Calculated properties

Formula & Space group & Theory & Computed bandgap energy [eV] \\
\hline
Au2AgPd4 & P1 & r2SCAN meta-GGA & 0.00 \\
SrTeSe2 & Pmn2_1 & HSE06 hybrid DFT & 1.40 \\
Ru12La2P7 & P-6 & r2SCAN meta-GGA & 0.00 \\
MoAgFr2Cl6 & Fm-3m & HSE06 hybrid DFT & 2.81 \\
Ag2SiTeS4 & P1 & r2SCAN+rVV10 & 1.33 \\
Al6MnTa6 & R-3m & r2SCAN meta-GGA & 0.00 \\
InTl4Br7 & C2/m & r2SCAN+rVV10 & 2.16 \\
NaZn2GaTe4 & I-42m & r2SCAN meta-GGA & 1.46 \\